Simulation summary

formula	space group	theory	remark	result	measured
Sn4SbP2	R-3m	r2SCAN+rVV10	-	unscreened intraband plasma energy 4.80 eV; minimum unscreened plasma energy over polarizations 3.53 eV; energy of the lowest plasmon mode 15.45 eV; localized surface plasmon resonance quality factor −ε1/ε2 at 633 nm 0.62; fraction of incident sunlight absorbed by an opaque specimen 25 %; luminous transmittance of a 10 nm thick film 10 %	-
cassiterite (tin(IV) oxide)	-	DD-r2SCANH with spin-orbit coupling	-	calculated band gap 3.97 eV	band gap 3.54 eV (tetragonal, 300 K)
V3C8O6	P-31m	GGA-PBEsol	-	mass per unit volume 3.12 g/cm3; ΔE vs. competing phases 83 meV per atom; D(EF) 0.26 per eV per atom	-
Co2Sc2O7	Fd-3m	r²SCAN	the magnetic order is undecided	highest magnetic moment on any atom 0.91 μ_B; spontaneous magnetization 0.00 T; ferromagnetic stabilization energy relative to the lowest competing magnetic order -2 meV per magnetic atom	-
ZnCd4Te5(121) surface	I-4	r2SCAN+rVV10	-	γ_surf 0.50 J/m^2	-
MoMn2	P6_3/mmc	SevenNet-0 (machine-learned potential)	-	wavenumber of the lowest-lying optical phonon at the Brillouin zone centre (negative if imaginary) 86.54 cm⁻¹	-
Li7CuAl8O16	R-3m	HSE06	-	calculated band gap 4.32 eV	-
AlGa2Hf	P4/mmm	r²SCAN	-	incompressibility 108 GPa	-